Within DFT (r2SCAN), LiAgO [I4/mmm] is found to have a Pugh's ratio B/G of 2.87, a speed of longitudinal sound waves of 4.42 km/s, a S-wave velocity VS of 2.15 km/s, a mean sound velocity vm of 2.42 km/s, a Debye temp. of 305 K and a κ_min of 0.87 W/(m·K).
Within DFT (r2SCAN), YMgRh₂ [P4/mmm] (remark: metallic, and in good metals electrons carry most of the heat) is found to have a Pugh's ratio B/G of 2.32, a speed of longitudinal sound waves of 4.96 km/s, a S-wave velocity VS of 2.59 km/s, a mean sound velocity vm of 2.90 km/s, a Debye temp. of 334 K and a κ_min of 0.84 W/(m·K).
K2MnCr2S6 [C2/m] was studied in DFT (r2SCAN), where its Pugh's ratio B/G equals 1.68, its speed of longitudinal sound waves equals 5.40 km/s, its S-wave velocity VS equals 3.11 km/s, its mean sound velocity vm equals 3.46 km/s, its Debye temp. equals 370 K and its κ_min equals 0.83 W/(m·K).
ordered GeTe₀.₇₅Se₀.₂₅ [R3m] was studied in r²SCAN+rVV10, where its Pugh's ratio B/G equals 1.42, its speed of longitudinal sound waves equals 3.51 km/s, its S-wave velocity VS equals 2.11 km/s, its mean sound velocity vm equals 2.34 km/s, its Debye temp. equals 234 K and its κ_min equals 0.49 W/(m·K).
Within r²SCAN+U, V₃Si₂O₈ [Pc] is found to have a Pugh's ratio B/G of 1.88, a speed of longitudinal sound waves of 8.64 km/s, a S-wave velocity VS of 4.82 km/s, a mean sound velocity vm of 5.36 km/s, a Debye temp. of 738 K and a κ_min of 2.2 W/(m·K).
Pd3Pb2As [Cmc21] was studied in DFT (r2SCAN) (remark: metallic, and in good metals electrons carry most of the heat), where its Pugh's ratio B/G equals 3.11, its speed of longitudinal sound waves equals 3.56 km/s, its S-wave velocity VS equals 1.69 km/s, its mean sound velocity vm equals 1.90 km/s, its Debye temp. equals 208 K and its κ_min equals 0.52 W/(m·K).
AuRhSnSe₃ [Cmcm] was studied in DFT (r2SCAN) (remark: metallic, and in good metals electrons carry most of the heat), where its Pugh's ratio B/G equals 3.65, its speed of longitudinal sound waves equals 3.54 km/s, its S-wave velocity VS equals 1.59 km/s, its mean sound velocity vm equals 1.79 km/s, its Debye temp. equals 187 K and its κ_min equals 0.46 W/(m·K).
YAgSe₂ [P3̄m1] was studied in DFT (r2SCAN), where its Pugh's ratio B/G equals 3.50, its speed of longitudinal sound waves equals 3.71 km/s, its S-wave velocity VS equals 1.69 km/s, its mean sound velocity vm equals 1.90 km/s, its Debye temp. equals 196 K and its κ_min equals 0.47 W/(m·K).
Within r²SCAN+rVV10, PtSn₅Se₄ [I4/mmm] (remark: metallic, and in good metals electrons carry most of the heat) is found to have a Pugh's ratio B/G of 2.50, a speed of longitudinal sound waves of 3.59 km/s, a S-wave velocity VS of 1.83 km/s, a mean sound velocity vm of 2.05 km/s, a Debye temp. of 210 K and a κ_min of 0.47 W/(m·K).
Pu₂Zn₁₇ [R3̄m] was studied in DFT (r2SCAN) (remark: metallic, and in good metals electrons carry most of the heat), where its Pugh's ratio B/G equals 1.53, its speed of longitudinal sound waves equals 4.37 km/s, its S-wave velocity VS equals 2.59 km/s, its mean sound velocity vm equals 2.87 km/s, its Debye temp. equals 341 K and its κ_min equals 0.85 W/(m·K).
Within DFT (r2SCAN), Dy₂Ni₃B₆ [Cmmm] (remark: metallic, and in good metals electrons carry most of the heat) is found to have a Pugh's ratio B/G of 1.34, a speed of longitudinal sound waves of 6.96 km/s, a S-wave velocity VS of 4.25 km/s, a mean sound velocity vm of 4.70 km/s, a Debye temp. of 640 K and a κ_min of 1.8 W/(m·K).
Within DFT (r2SCAN), BaSc(BO₃)₂ [R3̄] (remark: metallic, and in good metals electrons carry most of the heat) is found to have a Pugh's ratio B/G of 2.94, a speed of longitudinal sound waves of 5.69 km/s, a S-wave velocity VS of 2.75 km/s, a mean sound velocity vm of 3.09 km/s, a Debye temp. of 391 K and a κ_min of 1.1 W/(m·K).
Within DFT (r2SCAN), Y₃MgIr₂PdZn₂ [Amm2] (remark: metallic, and in good metals electrons carry most of the heat) is found to have a Pugh's ratio B/G of 2.98, a speed of longitudinal sound waves of 4.19 km/s, a S-wave velocity VS of 2.02 km/s, a mean sound velocity vm of 2.27 km/s, a Debye temp. of 251 K and a κ_min of 0.63 W/(m·K).
rubidium selenate [Pnma] was studied in DFT (r2SCAN), where its Pugh's ratio B/G equals 2.03, its speed of longitudinal sound waves equals 3.38 km/s, its S-wave velocity VS equals 1.84 km/s, its mean sound velocity vm equals 2.06 km/s, its Debye temp. equals 230 K and its κ_min equals 0.55 W/(m·K).
Within r²SCAN+rVV10, Ba2GaSnP [P21/m] is found to have a Pugh's ratio B/G of 1.75, a speed of longitudinal sound waves of 3.48 km/s, a S-wave velocity VS of 1.98 km/s, a mean sound velocity vm of 2.20 km/s, a Debye temp. of 201 K and a κ_min of 0.39 W/(m·K).
Y₃AgAl₂ [P4/mmm] was studied in DFT (r2SCAN) (remark: metallic, and in good metals electrons carry most of the heat), where its Pugh's ratio B/G equals 1.88, its speed of longitudinal sound waves equals 4.78 km/s, its S-wave velocity VS equals 2.66 km/s, its mean sound velocity vm equals 2.97 km/s, its Debye temp. equals 308 K and its κ_min equals 0.68 W/(m·K).